First-principles data

PBEsol+DMFT run on Zr2CrWN4 (C2/m) finished: computed band gap = 0.00 eV
v2-sregTM run on Sr2NiO4 (I4/mmm), ferromagnetic configuration finished: computed band gap = 0.00 eV